Calculated properties

Q: What does r²SCAN+U shifted to the HSE06 gap give for Ni1 O6 Sn1 Te1 (P-31c, No. 163)?
A: The n(0) is 2.03, the high-frequency relative permittivity is 4.14, the optical constant n at 589 nm is 2.10, the birefringence Δn at long wavelengths is 0.063, the optical birefringence at 589 nm is 0.059 and the absorption threshold for vertical transitions at α = 1 μm⁻¹ is 2.97 eV.

Task: estimate the r²SCAN+rVV10 result for H1 I1 Se1 Sr1 (P63mc, No. 186).
Answer: hole effective mass mh* in the (001) plane 4.2 m₀ and effective mass of holes in the c direction 1.2 m₀

Task: estimate the r²SCAN+SOC result for holes in Mg2ZnN2 (I4/mmm) (remark: The undoped crystal's own electrons and holes change the coefficient by 10 μV/K or more up to 10¹⁸ per cm³ at 600 K and up to 10¹⁹ at 900 K, and the second set's often at heavier doping and lower temperature too. Those values, of which some even have their sign reversed, hang on the gap, and on giving electrons and holes the same relaxation time. r2SCAN usually makes a gap too narrow. HSE06 gives these bands a gap of 1.33 eV).
Answer: maximum power factor divided by relaxation time at room temperature 37 ×10¹⁰ W/(m K² s), maximum power factor divided by relaxation time at 600 K 86 ×10¹⁰ W/(m K² s) and maximum power factor divided by relaxation time at 900 K 120 ×10¹⁰ W/(m K² s)

Task: estimate the r²SCAN+U result for Ca1 Cl8 Li2 Pu1 (P-1, No. 2).
Answer: calculated minimum direct energy gap 1.60 eV and calculated Eg (with SOC) 1.63 eV

Q: What does DFT (PBEsol) give for Ba2 Bi1 Cu4 Sn3 (P-4m2, No. 115) (biaxial ε∥ = +2%, (100) plane)?
A: The V/N is 24 Å³/atom.

Q: What does r2SCAN meta-GGA give for In1 P3 Si1 (Pnma, No. 62)?
A: The root-mean-square displacement of indium atoms along a at 298 K is 0.086 Å, the RMS atomic displacement (In, b axis, 298 K) is 0.110 Å, the root-mean-square displacement of indium along the c axis at 298 K is 0.121 Å, the root-mean-square displacement of silicon atoms along a at 298 K is 0.080 Å, the RMS atomic displacement (Si, b axis, 298 K) is 0.074 Å and the root-mean-square displacement of silicon along the c axis at 298 K is 0.087 Å.

Q: What does r²SCAN with HSE06 band edges give for lanthanum dihydride on InAlAs2(110) (remark: this method failed its lab check)?
A: The barrier height ΦBn is 0.09 eV and the barrier height ΦBp is 1.27 eV.

Task: estimate the r2SCAN meta-GGA result for Cu1 Pt2 Ta1 (I4/mmm, No. 139).
Answer: bulk modulus K 260 GPa

Q: What does r²SCAN+rVV10 give for Cl1 F2 Ge1 Tl1 (P21/m, No. 11)?
A: The V/N is 22 Å³/atom.

Task: estimate the DFT (PBEsol) result for rhombohedral BaTiO3.
Answer: largest e33 over all crystal orientations 7.49 C m⁻², maximum longitudinal piezoelectric strain coefficient 151.5 pC/N, largest g33 over all crystal orientations 90.1 mV m/N, maximum shear-mode piezoelectric charge coefficient 302.6 pC/N, hydrostatic piezoelectric coefficient dh 27.1 pC/N and max. k_t² 43.3 %

Task: estimate the r2SCAN meta-GGA result for Ru2ZnP (Cmcm).
Answer: electronic DOS at the Fermi energy 0.44 per eV per atom

Q: What does r²SCAN with HSE06 band edges give for Ho on Ga's site in Ga3AlN4 (P-43m)?
A: The number of unpaired electrons outside 4f shells in charge state +1 is 1 and the number of unpaired electrons outside 4f shells in charge state 0 is 0.00.

Task: estimate the PET-OMat-S (machine-learned potential) result for As2 Cu2 Mg1 Sr1 (P-3m1, No. 164) (remark: without LO-TO splitting).
Answer: highest Γ-point phonon frequency 244 cm^-1

Q: What does r2SCAN meta-GGA give for the (100) surface of rock-salt ZrC (Fm-3m)?
A: The specific surface energy is 1.7 J m-2.
Measurements on ZrC (Fm-3m) find a mean surface energy of 0.9 J/m².

Task: estimate the r2SCAN meta-GGA result for Cu1 Rb1 S3 Zr1 (Cmcm, No. 63).
Answer: average QTAIM atomic volume of Rb 26.5 Å3, average QTAIM atomic volume of Cu 12.7 Å3, average QTAIM atomic volume of Zr 12.5 Å3 and average QTAIM atomic volume of S 28.3 Å3

Q: What does HSEsol give for a two-dimensional (2D) nanosheet of Se2 Ti1?
A: The calculated gap between the highest occupied and lowest unoccupied levels is 0.103 eV.